Computed values

* BaYMnTe4 (P2_1/m): r2SCAN+rVV10 Mn-site Vzz 4.87 ×10²¹ V/m², Mn-site field-gradient asymmetry parameter 0.23, absolute value of the nuclear quadrupole coupling constant of manganese 38.9 MHz, max. NQR freq. (Mn) 11.5 MHz
* Ag2GeTeO6 (P-31c): r2SCAN Ag-site Vzz -2.10 ×10²¹ V/m², Ag-site field-gradient asymmetry parameter 0.00, Ge-site Vzz 1.18 ×10²¹ V/m², Ge-site field-gradient asymmetry parameter 0.00, absolute value of the nuclear quadrupole coupling constant of germanium 5.57 MHz, max. NQR freq. (Ge) 0.929 MHz
* BaRh4S8 (C2/m): r2SCAN Ba-site Vzz -19.5 ×10²¹ V/m², Ba-site field-gradient asymmetry parameter 0.91, absolute value of the nuclear quadrupole coupling constant of barium 111 MHz, max. NQR freq. (Ba) 62.8 MHz
* RbAgGeF6 (P312): r2SCAN Ge-site Vzz 0.24 ×10²¹ V/m², Ge-site field-gradient asymmetry parameter 0.00, absolute value of the nuclear quadrupole coupling constant of germanium 1.13 MHz, max. NQR freq. (Ge) 0.188 MHz, F-site Vzz 12.8 ×10²¹ V/m², F-site field-gradient asymmetry parameter 0.27